Calculated properties

r²SCAN run on Ga4AsP3 (P-43m) finished: E_form = -0.5 eV per atom